dysprosium ruthenium germanide (Dy$_{2}$Ru$_{3}$Ge$_{5}$) (Ibam) by r²SCAN → hull distance 0.0 meV atom⁻¹, density of states at the Fermi energy 0.14 per eV per atom, γ$_{band}$ 3.4 mJ/(mol K²), crystal density 9.44 g cm⁻³
Y8Ge5Sb (I-4) by r²SCAN → hull distance 19 meV atom⁻¹, energy of cohesion 4.95 eV atom⁻¹, density of states at the Fermi energy 0.57 per eV per atom, γ$_{band}$ 18.9 mJ/(mol K²), crystal density 5.61 g cm⁻³, formation enthalpy with spin-orbit coupling -1.034 eV atom⁻¹
iron nickel germanide (Fe$_{6}$NiGe$_{6}$) (Immm) by r²SCAN → hull distance 120 meV atom⁻¹, energy of cohesion 4.27 eV atom⁻¹, density of states at the Fermi energy 0.45 per eV per atom, γ$_{band}$ 13.8 mJ/(mol K²), crystal density 7.90 g cm⁻³
Ti3TaC2As2 (P3m1) by r²SCAN → hull distance 31 meV atom⁻¹, energy of cohesion 6.32 eV atom⁻¹, density of states at the Fermi energy 0.48 per eV per atom, γ$_{band}$ 9.12 mJ/(mol K²), crystal density 7.67 g cm⁻³, formation enthalpy with spin-orbit coupling -0.952 eV atom⁻¹
Sc-Ru-Ag compound Sc$_{2}$RuAg (Fm$\bar{3}$m) by r²SCAN → hull distance 80 meV atom⁻¹, energy of cohesion 4.75 eV atom⁻¹, density of states at the Fermi energy 0.56 per eV per atom, γ$_{band}$ 5.32 mJ/(mol K²), crystal density 6.96 g cm⁻³
Pd2Ag3Au4 (C2/m) by r²SCAN → hull distance 10 meV atom⁻¹, energy of cohesion 3.50 eV atom⁻¹, density of states at the Fermi energy 0.26 per eV per atom, γ$_{band}$ 5.49 mJ/(mol K²), crystal density 14.54 g cm⁻³, formation enthalpy with spin-orbit coupling -0.107 eV atom⁻¹
barium americium ruthenium oxide (Ba$_{2}$AmRuO$_{6}$) (Fm$\bar{3}$m) by r²SCAN → hull distance 0.0 meV atom⁻¹, energy of cohesion 5.55 eV atom⁻¹, density of states at the Fermi energy 0.19 per eV per atom, γ$_{band}$ 4.6 mJ/(mol K²), crystal density 7.98 g cm⁻³, formation enthalpy with spin-orbit coupling -2.616 eV atom⁻¹
silver magnesium fluoride (Ag$_{6}$MgF$_{12}$) (R$\bar{3}$) by r²SCAN → hull distance 25 meV atom⁻¹, energy of cohesion 3.22 eV atom⁻¹, density of states at the Fermi energy 0.34 per eV per atom, γ$_{band}$ 15.0 mJ/(mol K²), crystal density 5.58 g cm⁻³
thallium manganese oxide (Tl$_{2}$Mn$_{3}$O$_{8}$) (C2/m) by r²SCAN+U → hull distance 54 meV atom⁻¹, density of states at the Fermi energy 0.10 per eV per atom, γ$_{band}$ 3.0 mJ/(mol K²), crystal density 7.41 g cm⁻³, formation enthalpy with spin-orbit coupling -1.499 eV atom⁻¹
gadolinium copper iodide (GdCuI) (C2/m) by r²SCAN+rVV10 → hull distance 10 meV atom⁻¹, energy of cohesion 4.15 eV atom⁻¹, density of states at the Fermi energy 0.19 per eV per atom, γ$_{band}$ 1.35 mJ/(mol K²), crystal density 6.89 g cm⁻³, formation enthalpy with spin-orbit coupling -0.848 eV atom⁻¹
La5Ir2In2 (Cmce) by r²SCAN → hull distance 70 meV atom⁻¹, energy of cohesion 4.95 eV atom⁻¹, density of states at the Fermi energy 0.74 per eV per atom, γ$_{band}$ 15.75 mJ/(mol K²), crystal density 8.15 g cm⁻³, formation enthalpy with spin-orbit coupling -0.635 eV atom⁻¹
K2PuZrS4 (P2/m) by r²SCAN → hull distance 23 meV atom⁻¹, energy of cohesion 4.66 eV atom⁻¹, density of states at the Fermi energy 0.40 per eV per atom, γ$_{band}$ 7.52 mJ/(mol K²), crystal density 4.49 g cm⁻³, formation enthalpy with spin-orbit coupling -1.841 eV atom⁻¹
La5Y3 (Pmmm) by r²SCAN → hull distance 34 meV atom⁻¹, energy of cohesion 3.97 eV atom⁻¹, density of states at the Fermi energy 1.28 per eV per atom, γ$_{band}$ 24.08 mJ/(mol K²), crystal density 5.49 g cm⁻³
platinum germanide (Pt$_{2}$Ge) (Pnma) by r²SCAN → hull distance 76 meV atom⁻¹, energy of cohesion 5.43 eV atom⁻¹, density of states at the Fermi energy 0.22 per eV per atom, γ$_{band}$ 1.53 mJ/(mol K²), crystal density 16.37 g cm⁻³, formation enthalpy with spin-orbit coupling -0.304 eV atom⁻¹
nickel palladium arsenide (NiPd$_{5}$As) (P4/mmm) by r²SCAN → hull distance 41 meV atom⁻¹, energy of cohesion 4.20 eV atom⁻¹, density of states at the Fermi energy 0.37 per eV per atom, γ$_{band}$ 6.09 mJ/(mol K²), crystal density 10.37 g cm⁻³
uranium manganese cobalt silicide (U$_{2}$MnCo$_{3}$Si$_{4}$) (P$\bar{4}$m2) by r²SCAN → hull distance 77 meV atom⁻¹, energy of cohesion 5.21 eV atom⁻¹, density of states at the Fermi energy 0.60 per eV per atom, γ$_{band}$ 14.2 mJ/(mol K²), crystal density 9.18 g cm⁻³, formation enthalpy with spin-orbit coupling -0.529 eV atom⁻¹
Zr-Ni-Pd-Al compound Zr$_{3}$Ni$_{2}$PdAl$_{3}$ (P$\bar{6}$2m) by r²SCAN → hull distance 15 meV atom⁻¹, energy of cohesion 5.29 eV atom⁻¹, density of states at the Fermi energy 0.41 per eV per atom, γ$_{band}$ 8.82 mJ/(mol K²), crystal density 6.46 g cm⁻³
SrMgPd2Ga4 (R-3m) by r²SCAN → hull distance 104 meV atom⁻¹, energy of cohesion 3.41 eV atom⁻¹, density of states at the Fermi energy 0.36 per eV per atom, γ$_{band}$ 6.80 mJ/(mol K²), crystal density 6.35 g cm⁻³
vanadium indium antimonide (V$_{6}$InSb) (Pm$\bar{3}$) by r²SCAN → hull distance 38 meV atom⁻¹, energy of cohesion 4.24 eV atom⁻¹, density of states at the Fermi energy 0.17 per eV per atom, γ$_{band}$ 3.20 mJ/(mol K²), crystal density 7.12 g cm⁻³, formation enthalpy with spin-orbit coupling -0.121 eV atom⁻¹
BaNiZr2N4 (Cmcm) by r²SCAN → hull distance 37 meV atom⁻¹, energy of cohesion 5.92 eV atom⁻¹, density of states at the Fermi energy 0.12 per eV per atom, γ$_{band}$ 2.32 mJ/(mol K²), crystal density 6.63 g cm⁻³
rubidium rhodium neptunium sulfide (RbRhNp$_{2}$S$_{4}$) (Cmcm) by r²SCAN → hull distance 68 meV atom⁻¹, energy of cohesion 5.01 eV atom⁻¹, density of states at the Fermi energy 0.38 per eV per atom, γ$_{band}$ 7.20 mJ/(mol K²), crystal density 6.83 g cm⁻³, formation enthalpy with spin-orbit coupling -1.633 eV atom⁻¹
Y-Pd-In compound YPd$_{3}$In$_{2}$ (P$\bar{3}$m1) by r²SCAN → hull distance 23 meV atom⁻¹, energy of cohesion 4.30 eV atom⁻¹, density of states at the Fermi energy 0.41 per eV per atom, γ$_{band}$ 5.88 mJ/(mol K²), crystal density 9.46 g cm⁻³
Sc-Co-Ru compound Sc$_{2}$Co$_{3}$Ru (R$\bar{3}$m) by r²SCAN → hull distance 3 meV atom⁻¹, energy of cohesion 5.08 eV atom⁻¹, density of states at the Fermi energy 0.70 per eV per atom, γ$_{band}$ 9.90 mJ/(mol K²), crystal density 7.02 g cm⁻³
Mn2Pd3Au4 (C2/m) by r²SCAN → hull distance 34 meV atom⁻¹, energy of cohesion 3.93 eV atom⁻¹, density of states at the Fermi energy 0.28 per eV per atom, γ$_{band}$ 6.03 mJ/(mol K²), crystal density 14 g cm⁻³, formation enthalpy with spin-orbit coupling -0.327 eV atom⁻¹